Calculated properties

Crystal, Space group, Method, Magnetic moment [μB/formula unit]
Ba2Sr2BeO5, Pmc21, r2SCAN+rVV10, 0.00
AlSrSiN3, "Pmc21, No. 26", r2SCAN meta-GGA, 0.00
Nb2MgSi, "C2/m, No. 12", r2SCAN meta-GGA, 0.00
CaGeN2, "P41212, No. 92", r2SCAN meta-GGA, 0.00
Ag2TeO4, Pbcn, r2SCAN meta-GGA, 0.00
Mn2SbBr, R3m, rev-vdW-DF2, 0.02
Ga2VO8P, "C2, No. 5", r2SCAN+U, 0.00
Sn2Ni3, "Pnma, No. 62", r2SCAN meta-GGA, 0.00